First-principles data

formula; space group; system; functional; remark; result; measured
thortveitite-type In2Si2O7; -; -1.6% uniaxial strain along [010]; r2SCAN; -; theoretical minimum direct energy gap 3.700 eV; -
RuGa2; Fddd; -; SCAN; -; theoretical minimum direct energy gap 1.235 eV; -
O6 Sr1 V2; C2/m, #12; on the lattice of BaV2O6; DD-r2SCANH+SOC; -; theoretical minimum direct energy gap 6.005 eV; -
Sr2Ag2PBi; P3m1; (11-20) surface, 6.9 Å film; HISS; -; theoretical minimum direct energy gap 1.713 eV; -
Al1 As2 In2 N1; I-4m2, #119; (100) face, 4.0 Å film; HSE06; -; theoretical minimum direct energy gap 1.227 eV; -
Bi2 O6 Sn1 Sr1; R3, #146; -2.4% biaxial strain in the (10-10) plane; HSE06; -; "theoretical minimum direct energy gap 4.337 eV; E(ε) − E(0) -14.85 meV per atom; average in-plane stress (tensile positive) -0.603 GPa"; -
geikielite (MgTiO3); -; (10-11) face, 8.3 Å film; HISS; -; theoretical minimum direct energy gap 5.983 eV; bulk MgTiO3 (geikielite, R-3): band gap = 3.7 eV
Al6Si5; R-3c; -0.8% biaxial strain in the (0001) plane; MS-B86bl; -; theoretical minimum direct energy gap 1.171 eV; -
B4PBiSb2; Pmm2; -; HSE06; -; theoretical minimum direct energy gap 0.611 eV; -
Ge1 Mg1 O6 Sc2; P-3m1, #164; -0.8% biaxial strain in the (0001) plane; M05-2X; -; theoretical minimum direct energy gap 4.180 eV; -
Cd3 Se3 Te1 Zn1; Pm, #6; -; HSE06; -; theoretical minimum direct energy gap 1.607 eV; -
BaPbHgO2I2; Cm; -; vdW-DF-C09; -; theoretical minimum direct energy gap 2.384 eV; -
B4NP2As; P3m1; at 10 GPa; r2SCAN0; doubtful; theoretical minimum direct energy gap 1.500 eV; -
Al1 In1 P2; P3m1, #156; -; QSGW; -; theoretical minimum direct energy gap 2.743 eV; Al0.5In0.5P (alloy, F-43m): smallest direct gap = 2.61 eV (film, 6e+17 carriers per cm³, p-type cladding layer in laser structure, photoreflectance)
As1 Ba1 F1 Zn1; P4/nmm, #129; -; HSEsol; -; theoretical minimum direct energy gap 0.977 eV; -
C3H8ClNO4; P21/c, #14; -; r2SCAN+D3(BJ); -; theoretical minimum direct energy gap 7.012 eV; -